Simulation summary

In experiments on MnO2 (phase not stated), the heat capacity is 12.91 cal/(mol K) (298 K). r2SCAN+U predicts that MnO2 (manganese dioxide) (space group I4/m) has a CV,m at 50 K of 2.7 J/(mol K), a CV,m at 100 K of 12.3 J/(mol K), a CV,m at 200 K of 35.4 J/(mol K), a CV,m at 298 K of 50.7 J/(mol K), a CV,m at 600 K of 67.2 J/(mol K) and a CV,m at 1000 K of 72.0 J/(mol K). r²SCAN predicts that W3CrB2 (tungsten chromium boride) (space group Fmm2) has an energy above the convex hull of 78 meV atom⁻¹, an E_coh per atom of 6.86 eV per atom, a Fermi-level density of states of 0.63 per eV per atom, a γ_bare of 8.82 mJ/(mol K²), a crystal density of 14.78 g/cm³ and a DFT+SOC formation energy of -0.225 eV per atom. PBEsol+DMFT predicts that CoPd4Al5 (space group P4/mmm) has an electronic specific-heat coefficient γ of 14.34 mJ/(mol K²). PBEsol+DMFT gives MoAg intermetallic (space group P2_1/m) an electronic specific-heat coefficient γ of 3.004 mJ/(mol K²). a learned potential, harmonic, at constant volume, without any electrons' part, on a structure that the potential relaxed and DFT didn't gives Au3 Pt9 Sb16 Y3 Zr9 (space group R3) a harmonic vibrational heat capacity at T = 298 K using a machine-learning force field (MLFF) of 960 J/(mol K). r²SCAN predicts that Nb2WRh9 intermetallic (space group P4/mmm) has an energy above the convex hull of 13 meV atom⁻¹, an E_coh per atom of 6.28 eV per atom, a Fermi-level density of states of 0.51 per eV per atom, a γ_bare of 14.5 mJ/(mol K²), a crystal density of 12.51 g/cm³ and a DFT+SOC formation energy of -0.464 eV per atom. PBEsol+DMFT gives Fe8GaN4 (space group I4/m) an electronic specific-heat coefficient γ of 112.57 mJ/(mol K²). r²SCAN gives Ca3Zn6Ge5 (calcium zinc germanide) (space group Pmmn) an energy above the convex hull of 45 meV atom⁻¹, an E_coh per atom of 2.84 eV per atom, a Fermi-level density of states of 0.23 per eV per atom, a γ_bare of 7.7 mJ/(mol K²) and a crystal density of 5.39 g/cm³. r²SCAN gives KNdW2O8 (potassium neodymium tungstate) (space group C2/m) a S_vib at 50 K of 22 J/(mol K), a S_vib at 100 K of 73 J/(mol K), a S_vib at 200 K of 175 J/(mol K), a S_vib at 298 K of 258 J/(mol K), a S_vib at 600 K of 436 J/(mol K) and a S_vib at 1000 K of 580 J/(mol K). r²SCAN gives WMoCr2 intermetallic (space group P4/mmm) an energy above the convex hull of 167 meV atom⁻¹, an E_coh per atom of 4.98 eV per atom, a Fermi-level density of states of 0.46 per eV per atom, a γ_bare of 4.32 mJ/(mol K²), a crystal density of 11.69 g/cm³ and a DFT+SOC formation energy of 0.168 eV per atom. r2SCAN, harmonic, at constant volume gives Lu2UO6 (lutetium uranium oxide) (space group P4_2/mnm) an isochoric heat capacity at 298 K from r2SCAN harmonic lattice dynamics of 180.9 J/(mol K). r²SCAN predicts that Nb4ZnSi (niobium zinc silicide) (space group P4/mcc) has an energy above the convex hull of 48 meV atom⁻¹, an E_coh per atom of 5.66 eV per atom, a Fermi-level density of states of 0.64 per eV per atom, a γ_bare of 9.12 mJ/(mol K²) and a crystal density of 7.80 g/cm³. PBEsol+DMFT gives RuCoNi3Ag3 intermetallic (space group P1) an electronic specific-heat coefficient γ of 133.28 mJ/(mol K²). r²SCAN predicts that Pd5Ga2(s) has a relative volume of formation of -9.16 %, a ΔHf of -391.02 kJ/mol, an E_hull (compound itself excluded from the hull) of 0.49 kJ/mol, an E-modulus of 154.500 GPa, a B of 168.2 GPa and a shear modulus of 57.4 GPa. r²SCAN gives SrCu3Ga (space group Imma) an energy above the convex hull of 68 meV atom⁻¹, an E_coh per atom of 3.42 eV per atom, a Fermi-level density of states of 0.42 per eV per atom, a γ_bare of 4.95 mJ/(mol K²) and a crystal density of 6.11 g/cm³. PBEsol+DMFT predicts that HfNi2Al5 intermetallic (space group I4/mmm) has an electronic specific-heat coefficient γ of 5.808 mJ/(mol K²). PBEsol, harmonic, at constant volume predicts that sulvanite-type copper tantalum telluride (Cu3TaTe4) (element: Te) has a vibrational heat capacity at 298 K from PBEsol harmonic phonon calculations of 192.0 J/(mol K). r²SCAN gives ZrCu4Zn4 (space group I4/mmm) an energy above the convex hull of 120 meV atom⁻¹, an E_coh per atom of 3.09 eV per atom, a Fermi-level density of states of 0.37 per eV per atom, a γ_bare of 7.83 mJ/(mol K²) and a crystal density of 8.04 g/cm³. r²SCAN predicts that ZrNb2Pd9 (space group I4/mmm) has an energy above the convex hull of 17 meV atom⁻¹, an E_coh per atom of 5.18 eV per atom, a Fermi-level density of states of 0.36 per eV per atom, a γ_bare of 10.2 mJ/(mol K²) and a crystal density of 10.99 g/cm³. r²SCAN gives YFe2 intermetallic (space group I4_1/amd) an energy above the convex hull of 55 meV atom⁻¹, an E_coh per atom of 4.44 eV per atom, a Fermi-level density of states of 0.74 per eV per atom, a γ_bare of 5.25 mJ/(mol K²) and a crystal density of 6.68 g/cm³. r2SCAN+rVV10 predicts that CaIn2Bi2 intermetallic (space group Cmcm) has an energy above the convex hull of 77 meV atom⁻¹, an E_coh per atom of 2.86 eV per atom, a Fermi-level density of states of 0.42 per eV per atom, a γ_bare of 4.95 mJ/(mol K²), a crystal density of 7.89 g/cm³ and a DFT+SOC formation energy of -0.352 eV per atom. r²SCAN predicts that La8In2Sn (space group Immm) has an energy above the convex hull of 79 meV atom⁻¹, an E_coh per atom of 4.00 eV per atom, a Fermi-level density of states of 0.97 per eV per atom, a γ_bare of 25.1 mJ/(mol K²), a crystal density of 6.50 g/cm³ and a DFT+SOC formation energy of -0.409 eV per atom. r2SCAN+U gives Ca3Mn(SO4)2(OH)6·3H2O (space group P6_3/mmc) a CV,m at 50 K of 74 J/(mol K), a CV,m at 100 K of 200 J/(mol K), a CV,m at 200 K of 378 J/(mol K), a CV,m at 298 K of 490 J/(mol K), a CV,m at 600 K of 658 J/(mol K) and a CV,m at 1000 K of 738 J/(mol K). r²SCAN predicts that ScNi8Au3 intermetallic (space group R3m) has an energy above the convex hull of 119 meV atom⁻¹, an E_coh per atom of 4.41 eV per atom, a Fermi-level density of states of 0.69 per eV per atom, a γ_bare of 19.6 mJ/(mol K²), a crystal density of 11.93 g/cm³ and a DFT+SOC formation energy of -0.123 eV per atom. r²SCAN gives MnFePt4Ga2 intermetallic (space group P4/mmm) an energy above the convex hull of 47 meV atom⁻¹, an E_coh per atom of 5.12 eV per atom, a Fermi-level density of states of 0.42 per eV per atom, a γ_bare of 7.92 mJ/(mol K²), a crystal density of 14.81 g/cm³ and a DFT+SOC formation energy of -0.562 eV per atom. PBEsol+DMFT gives LiNi7 intermetallic (space group Fm-3m) an electronic specific-heat coefficient γ of 107.04 mJ/(mol K²). r²SCAN predicts that Co2FeAl intermetallic (space group P4/mmm) has an energy above the convex hull of 34 meV atom⁻¹, an E_coh per atom of 4.79 eV per atom, a Fermi-level density of states of 0.22 per eV per atom, a γ_bare of 2.04 mJ/(mol K²) and a crystal density of 7.30 g/cm³. r²SCAN predicts that Ca3Ag5Ga6 (space group Immm) has an energy above the convex hull of 81 meV atom⁻¹, an E_coh per atom of 2.99 eV per atom, a Fermi-level density of states of 0.34 per eV per atom, a γ_bare of 11.3 mJ/(mol K²) and a crystal density of 6.37 g/cm³. r²SCAN gives B2 Fe5 Si1 V2 (space group P4/mbm) an energy above the convex hull of 184 meV atom⁻¹, an E_coh per atom of 5.25 eV per atom, a Fermi-level density of states of 0.28 per eV per atom, a γ_bare of 6.6 mJ/(mol K²) and a crystal density of 7.39 g/cm³. r²SCAN predicts that V3Te (space group Pm-3n) has an energy above the convex hull of 130 meV atom⁻¹, an E_coh per atom of 4.26 eV per atom, a Fermi-level density of states of 0.61 per eV per atom, a γ_bare of 5.80 mJ/(mol K²), a crystal density of 8.00 g/cm³ and a DFT+SOC formation energy of -0.179 eV per atom. r²SCAN predicts that F1 In1 Nb4 O5 (space group P4/mmm) has an energy above the convex hull of 74 meV atom⁻¹, an E_coh per atom of 6.21 eV per atom, a Fermi-level density of states of 0.18 per eV per atom, a γ_bare of 4.6 mJ/(mol K²) and a crystal density of 6.59 g/cm³. r2SCAN, harmonic, at constant volume predicts that Sr6Mg23Cd intermetallic (space group Fm-3m) has an isochoric heat capacity at 298 K from r2SCAN harmonic lattice dynamics of 714 J/(mol K).